{"formula": "monoclinic Nb32N3", "sg": "No. 10", "xc": "r²SCAN", "energy above hull (E_hull) [meV/atom]": 25, "cohesive energy [eV atom⁻¹]": 6.54, "electronic density of states at the Fermi level N(EF) [per eV per atom]": 0.91, "unrenormalized Sommerfeld coefficient γ0 [mJ/(mol K²)]": 75.6, "theoretical density [g/cc]": 8.40}
{"formula": "Ba5AuBi2O", "sg": "P4/mmm", "xc": "r²SCAN+rVV10", "energy above hull (E_hull) [meV/atom]": 82, "cohesive energy [eV atom⁻¹]": 3.97, "electronic density of states at the Fermi level N(EF) [per eV per atom]": 0.31, "unrenormalized Sommerfeld coefficient γ0 [mJ/(mol K²)]": 6.57, "theoretical density [g/cc]": 6.47, "spin-orbit-corrected formation energy per atom [eV atom⁻¹]": -1.415}
{"formula": "Cu2AgZn8", "sg": "C2/m", "xc": "r²SCAN", "energy above hull (E_hull) [meV/atom]": 45, "cohesive energy [eV atom⁻¹]": 2.07, "electronic density of states at the Fermi level N(EF) [per eV per atom]": 0.20, "unrenormalized Sommerfeld coefficient γ0 [mJ/(mol K²)]": 5.3, "theoretical density [g/cc]": 8.38}
{"formula": "cubic CrAl10", "sg": "No. 227", "xc": "r²SCAN", "energy above hull (E_hull) [meV/atom]": 51, "cohesive energy [eV atom⁻¹]": 3.60, "electronic density of states at the Fermi level N(EF) [per eV per atom]": 0.40, "unrenormalized Sommerfeld coefficient γ0 [mJ/(mol K²)]": 10.2, "theoretical density [g/cc]": 2.94}
{"formula": "tetragonal AgAu2SnTe4", "sg": "No. 121", "xc": "r²SCAN+rVV10", "energy above hull (E_hull) [meV/atom]": 89, "cohesive energy [eV atom⁻¹]": 3.09, "electronic density of states at the Fermi level N(EF) [per eV per atom]": 0.44, "unrenormalized Sommerfeld coefficient γ0 [mJ/(mol K²)]": 8.32, "theoretical density [g/cc]": 7.45, "spin-orbit-corrected formation energy per atom [eV atom⁻¹]": -0.052}
{"formula": "tetragonal VRh6Ge", "sg": "No. 123", "xc": "r²SCAN", "energy above hull (E_hull) [meV/atom]": 40, "cohesive energy [eV atom⁻¹]": 5.50, "electronic density of states at the Fermi level N(EF) [per eV per atom]": 0.62, "unrenormalized Sommerfeld coefficient γ0 [mJ/(mol K²)]": 11.68, "theoretical density [g/cc]": 11.3}
{"formula": "Pr2WC2", "sg": "P42/mnm", "xc": "r²SCAN", "remark": "4f levels left out", "energy above hull (E_hull) [meV/atom]": 0.0, "electronic density of states at the Fermi level N(EF) [per eV per atom]": 0.52, "unrenormalized Sommerfeld coefficient γ0 [mJ/(mol K²)]": 6.15, "theoretical density [g/cc]": 9.06, "spin-orbit-corrected formation energy per atom [eV atom⁻¹]": -0.243}
{"formula": "monoclinic Rh6PtAl", "sg": "No. 12", "xc": "r²SCAN", "energy above hull (E_hull) [meV/atom]": 46, "cohesive energy [eV atom⁻¹]": 5.51, "electronic density of states at the Fermi level N(EF) [per eV per atom]": 1.11, "unrenormalized Sommerfeld coefficient γ0 [mJ/(mol K²)]": 20.96, "theoretical density [g/cc]": 12.55, "spin-orbit-corrected formation energy per atom [eV atom⁻¹]": -0.273}